Calculated properties

compound & symmetry & method & result \\
\hline
Sn₂AgLaTe₄ & #10 & r2SCAN+rVV10 & unit cell volume (8 atoms) 254.5 Å³ \\
L12 Au₃Ag & #221 & DFT-r2SCAN & volume of the conventional unit cell (4 atoms) 69.77 Å³ \\